* Cd4TeSe3 in P-43m, (331) surface: r2SCAN+rVV10 surface energy per unit area 0.5 J/m²